Calculated properties

[r2SCAN meta-GGA] Ca8In2Ge (C2/m): elastic tensor component C11 = 44.2 GPa, elastic tensor component C12 = 16.7 GPa, elastic tensor component C13 = 15.3 GPa, elastic tensor component C22 = 62.1 GPa, elastic tensor component C23 = 19.1 GPa, elastic tensor component C33 = 50.6 GPa